Calculated properties

Formula	Symmetry	Case	Theory	Remark	Result
MnV2Se2S2	C2/m	-	r2SCAN	-	electron density of states mass 1.7 m_e; effective density of conduction states at 300 K 5.7e+19 per cm³; distance to the next conduction band of its spin 0.02 eV; distance to the conduction bottom of the other spin 0.54 eV; hole mass 0.95 m_e; hole density of states mass 1.1 m_e
AgBi2Se3Cl	P21/m	-	r2SCAN+rVV10	-	computed least direct gap 1.29 eV; computed band gap with spin-orbit coupling 0.49 eV
Sr2Cu3O4Cl2	I4/mmm	(103) slab, O2Cl termination above Sr, from the bulk band edges	r2SCAN	-	surface ionization energy 4.68 eV
BaSi2O5	Pnma	O vacancy, site 8d at 0.09 0.04 0.76	r2SCAN with HSE06 band edges	further charges may be stable	emission width at 300 K (electron capture at charge +1) 0.85 eV
Sn4SSe3	R-3m	on the lattice of Pb4SSe3	r2SCAN	-	lowest optical phonon at the zone centre (negative if imaginary) -91.31 cm⁻¹
Ba3Au2Sn2	C2/m	-	r2SCAN	-	interband ε2 (3 eV) 8.0; interband ε2 (5 eV) 7.0
La2CuSi	P21/m	-	r2SCAN	-	nearest neighbours (Cu–Si) 2.46 Å; nearest neighbours (La–Cu) 3.06 Å
ordered IrIn0.2Ga0.8	P4/mmm	Mössbauer signal from 193Ir nuclei	r2SCAN	-	mean isomer shift against Ir metal -1.25 mm/s